compound	space group	theory	volume of the conventional unit cell (Z = 2) [Å³]	volume per atom [Å³]
RbMnCl₄	#38	r2SCAN+U+rVV10	338.3	28.19